Calculated properties

According to r²SCAN, Mg5Pt6Zn (space group Cmmm, no. 65) has an E_hull of 0.0 meV/atom, a cohesive energy (E_coh) of 4.54 eV per atom, a DOS(EF) of 0.20 per eV per atom, a γ_bare of 5.8 mJ/(mol K²), a crystallographic density Dx of 12.36 g/cm3 and a heat of formation with spin-orbit effects included of -0.830 eV per atom.
At the r²SCAN level, La4ZnAl2 (space group R-3m, no. 166) shows an E_hull of 101 meV/atom, a cohesive energy (E_coh) of 3.75 eV per atom, a DOS(EF) of 0.95 per eV per atom, a γ_bare of 15.68 mJ/(mol K²) and a crystallographic density Dx of 5.26 g/cm3.
At the r²SCAN level, Fe3Rh (space group P4/mmm, no. 123) shows an E_hull of 0.0 meV/atom, a cohesive energy (E_coh) of 5.02 eV per atom, a DOS(EF) of 0.32 per eV per atom, a γ_bare of 3.04 mJ/(mol K²) and a crystallographic density Dx of 8.93 g/cm3.
According to r²SCAN, CaYAu6 (space group C2/m, no. 12) has an E_hull of 54 meV/atom, a cohesive energy (E_coh) of 3.98 eV per atom, a DOS(EF) of 0.35 per eV per atom, a γ_bare of 6.72 mJ/(mol K²), a crystallographic density Dx of 13.69 g/cm3 and a heat of formation with spin-orbit effects included of -0.628 eV per atom.
At the r²SCAN level, Sr4GaAl (space group P4/mmm) shows an E_hull of 53 meV/atom, a cohesive energy (E_coh) of 2.47 eV per atom, a DOS(EF) of 0.48 per eV per atom, a γ_bare of 6.78 mJ/(mol K²) and a crystallographic density Dx of 3.23 g/cm3.
At the r²SCAN level, EuNbO3 (space group Imma, no. 74) shows an E_hull of 22 meV/atom, a cohesive energy (E_coh) of 6.49 eV per atom, a DOS(EF) of 0.33 per eV per atom, a γ_bare of 3.90 mJ/(mol K²) and a crystallographic density Dx of 7.51 g/cm3.
At the r²SCAN level, Sc2Hf3Zn2 (space group R3m) shows an E_hull of 92 meV/atom, a cohesive energy (E_coh) of 4.44 eV per atom, a DOS(EF) of 0.49 per eV per atom, a γ_bare of 8.12 mJ/(mol K²), a crystallographic density Dx of 8.85 g/cm3 and a heat of formation with spin-orbit effects included of -0.140 eV per atom.
At the r²SCAN level, ZrVFe (space group Imma, no. 74) shows an E_hull of 0.0 meV/atom, a cohesive energy (E_coh) of 5.12 eV per atom, a DOS(EF) of 0.69 per eV per atom, a γ_bare of 4.89 mJ/(mol K²) and a crystallographic density Dx of 6.94 g/cm3.